Calculated properties

With r2SCAN+rVV10, we obtain for MoO2(101) [P4_2/mnm] on top of InGaN2(010) [Pmc2_1] [wurtzite (10-10)] (remark: this method failed a lab check: work of separation) a work of separation of 1.61 J/m².